* orthorhombic Mo6NbTa2W3 (Immm, #71): r2SCAN meta-GGA permittivity at 633 nm (ε1) -2.9, permittivity at 633 nm (ε2) 22